{"formula": "trigonal La2Cu", "sg": "P-3m1", "xc": "r2SCAN", "conventional cell volume (3 atoms) [Å³]": 90.43}